r2SCAN+rVV10 with HSE06 band edges predicts that a Se_In center in In2Te2Se in Cc (Wyckoff position 4a (0.05, 0.26, 0.51)) has an emission width at 300 K (electron capture at charge 0) of 0.34 eV.
r2SCAN+U gives RbNa2CrF6 in P21/c a Curie temperature of 0.37 K, a mean field temperature of 0.50 K, a Curie Weiss temperature of 0.50 K, a magnon bandwidth of 0.14 meV, a spin wave stiffness of 0.44 meV Å² and an exchange stiffness of 0.00 pJ/m.
r2SCAN gives LaPdPO in P4/nmm a states at the Fermi level of 0.34 per eV per atom.
r2SCAN+rVV10 gives an IrTe2 contact to 1L-MoTe2 a spacing of 3.497 Å, a work function of the contact of 5.130 eV and a change of vacuum level on adding the sheet of -0.530 eV.
r2SCAN+U+rVV10 predicts that KHgNiCl6 in C2 has a hole mass (at 3° from a) of 2.7 m_e, a hole mass (along b) of 5.1 m_e and a hole mass (at 3° from the normal to the ab plane) of 30 m_e.
r2SCAN+rVV10 gives TeO2(100) [P41212] on a Ni(100) [Fm-3m] substrate (remark: this method missed its lab check) an electronic permittivity of the film along the normal of 5.02.
r2SCAN gives Ag2TiTeO6 in R3 a strongest Raman line of 643 cm-1, a strongest Raman line percent of area of 49, a strongest Raman line efficiency of 2600 ×10⁻⁹ per cm per sr, a total Raman efficiency of 5300 ×10⁻⁹ per cm per sr and a mean electronic permittivity of 5.12.
r2SCAN predicts that Cu5As in Cmme has a states at the Fermi level of 0.28 per eV per atom.
r2SCAN gives Sc4Zn3Al in R-3m a unscreened plasma energy of free electrons of 3.54 eV, a lowest plasmon of 13.97 eV, a sunlight absorbed by an opaque piece of 47 %, a daylight through a 10 nm film of 25 %, a width of hyperbolic range of 0.00 eV and a mean interband ε2 from 800 to 2500 nm of 13.
r2SCAN gives LaPd3As2 in C2/m a volume of 18.7 Å³ per atom.
r2SCAN predicts that VFeIrPt in Pmmm has a unscreened plasma energy of free electrons of 4.48 eV, a least unscreened plasma energy over polarisations of 3.97 eV, a sunlight absorbed by an opaque piece of 38 %, a daylight through a 10 nm film of 9 %, a width of hyperbolic range of 0.00 eV and a mean interband ε2 from 800 to 2500 nm of 34.
r2SCAN gives Sr3GaAl3 in C2/m a field gradient Vzz (Ga) of 3.65 ×10²¹ V/m², a field gradient's asymmetry (Ga) of 0.29, a quadrupole coupling size (Ga) of 15.1 MHz and a highest NQR line (Ga) of 7.65 MHz.